Simulation summary

Calculations on a Cu(001) coating on Ta<sub>2</sub>O<sub>5</sub>(110) with r2SCAN+rVV10 with HSE06 band edges yield a Schottky barrier Φ<sub>n</sub> of 1.74 eV.